{"formula": "zinc blende ZnS", "lab value": "band gap = 3.54 eV (β, 300 K)", "xc": "HSEsol", "calculated band-gap energy [eV]": 3.29}
{"formula": "YLaNa₂F₈", "sg": "I4̄m2", "xc": "HSE06", "calculated band-gap energy [eV]": 9.12}
{"formula": "CrCoAs₂", "sg": "Pmn2₁", "case": "(100) surface plane, 6.9-Å-thick slab", "xc": "r2SCAN", "calculated band-gap energy [eV]": 0.00}
{"formula": "Ga2AlAs3", "sg": "P3m1", "case": "at 1 GPa", "xc": "MGGAC", "calculated band-gap energy [eV]": 2.15}
{"formula": "Na₂Se₅", "sg": "C2/m", "case": "fixed Na₂Te₅ cell", "xc": "HSE06", "calculated band-gap energy [eV]": 0.81}
{"formula": "Mg3Se2I2", "sg": "R-3m", "xc": "HSE06", "calculated band-gap energy [eV]": 3.11}
{"formula": "BiCu5S4", "sg": "Pmmn", "xc": "HSE06", "calculated band-gap energy [eV]": 0.55}
{"formula": "Pd₂BaF₆", "sg": "I4/mmm", "xc": "HSE06", "calculated band-gap energy [eV]": 2.61}
{"formula": "AuAgMg", "sg": "Imm2", "xc": "r2SCAN", "calculated band-gap energy [eV]": 0.00}
{"formula": "AlCu₂BS₄", "sg": "I4̄", "case": "(100) surface plane, 12.7-Å-thick slab", "xc": "HSE06", "remark": "doubtful: the cells may differ in a second way, such as a distortion that only some of them made, so their differences needn't come from the stated change", "calculated band-gap energy [eV]": 1.92}
{"formula": "Zr₄N₅", "case": "(100) film, t ≈ 11 Å, outermost N atoms replaced with C", "xc": "WC", "calculated band-gap energy [eV]": 0.00}
{"formula": "GaAuCuMg₃Y₃", "sg": "P6̄", "xc": "r2SCAN", "calculated band-gap energy [eV]": 0.00}